First-principles data

Ca₂Ag₃Zn (No. 69) / r²SCAN / ΔH_f: -0.26 eV per atom
Ag₃PtSbTe₄ (No. 4) / r²SCAN+rVV10 / ΔH_f: -0.17 eV per atom